r2SCAN run on HoPS in Pnma finished: electronic permittivity = 11.2, ionic permittivity = 7.25, refractive index = 3.35, birefringence = 0.518, reflectance below the gap = 0.291, electronic polarisability = 10.8 Å³ per formula unit
HSE06 run on CLa₂N₂O₂ in P3̄m1 finished: electronic permittivity = 3.74, refractive index = 1.93, birefringence = 0.277, reflectance below the gap = 0.101, electronic polarisability = 13.3 Å³ per formula unit
HSE06 run on Sr2InRuO6 in P21/c finished: electronic permittivity = 5.04, refractive index = 2.25, birefringence = 0.010, reflectance below the gap = 0.147, electronic polarisability = 17.9 Å³ per formula unit
HSE06 run on MgO₇P₂Sr in P2₁/c finished: electronic permittivity = 2.51, refractive index = 1.59, birefringence = 0.009, reflectance below the gap = 0.051, electronic polarisability = 11.2 Å³ per formula unit